Simulation summary

With r2SCAN0, we obtain for RbSr23Zr4O32 in Cmmm (remark: the magnetic order is undecided) a net moment per formula unit of 1.00 μB.